## tetragonal Fe1 Pd2 Zn1 in P4/mmm, No. 123
DFT-r2SCAN results
on-site magnetic moment m_Fe: 3.34 μ_B
on-site magnetic moment m_Pd: 0.19 μ_B

## VFeNiAl in F-43m
DFT-r2SCAN results
on-site magnetic moment m_V: 0.29 μ_B
on-site magnetic moment m_Fe: 1.12 μ_B
on-site magnetic moment m_Ni: 0.70 μ_B